Experimental results

compound & method & conventional cell volume [Å³] \\
\hline
Ba2NdBiO6 (cubic, Fm-3m, Z = 4, powder, x-ray diffraction) & experiment & 659.2 \\